DFT results

monoclinic Zn₂GaAl (C2/m, #12)
functional: PBEsol
cell volume V (8 atoms): 123.3 Å³

cubic MgHfF₆ (Fm3̄m, #225)
functional: r2SCAN0
unit-cell volume: 496.3 Å³
number of formula units Z: 4
volume per atom: 15.51 Å³

Ca3SnBr3 (Pm-3m)
functional: r2SCAN
unit cell volume (Z = 1): 229.4 Å³

tetragonal Mg₃Zn₂Sn (P4/mmm, #123)
functional: HSE06
cell volume V (6 atoms): 119.7 Å³
volume per atom: 19.95 Å³

tetragonal Sn₂HgBi₂ (P4/mbm, #127)
functional: PBEsol
unit cell volume (10 atoms): 292.4 Å³

1T-titanium diselenide
functional: PBEsol
cell volume V: 62.25 Å³
number of atoms in the cell: 3

tarapacaite (potassium chromate)
functional: r2SCANh
unit cell volume (28 atoms): 460.3 Å³

tetragonal Ca₂ZnNSb (P4/mmm, #123)
functional: TM
cell volume V: 99.04 Å³
number of atoms in the cell: 5

GaAs (gallium arsenide)
functional: AM05
unit cell volume: 182.3 Å³
number of formula units Z: 4
volume per atom: 22.79 Å³

LiInGeS4 (Pc)
functional: r2SCAN+rVV10
unit-cell volume: 323.5 Å³
number of atoms in the cell: 14
volume per atom: 23.11 Å³

orthorhombic V₂Pd₃Au₃ (Fmmm, #69)
functional: r2SCAN
volume of the conventional unit cell (32 atoms): 508.0 Å³

trigonal SnO₂ (tin dioxide) (P3₂21, #154)
functional: SevenNet-l3i5 (machine-learned potential)
unit cell volume (9 atoms): 162.1 Å³

orthorhombic NaLi₂In₃Sn₃ (Imm2, #44)
functional: r2SCAN
volume of the conventional unit cell: 474.5 Å³
number of atoms in the cell: 18

tetragonal Cs₂BiInBr₆ (I4/m, #87)
functional: r2SCAN
unit cell volume: 817.6 Å³
number of atoms in the cell: 20

V2Cr2Al5 (Immm)
functional: PET-OMat-S (machine-learned potential)
volume of the unit cell: 253.8 Å³
number of formula units Z: 2

tetragonal FeAu₃ (I4/mmm, #139)
functional: HSE06
unit cell volume (Z = 2): 134.2 Å³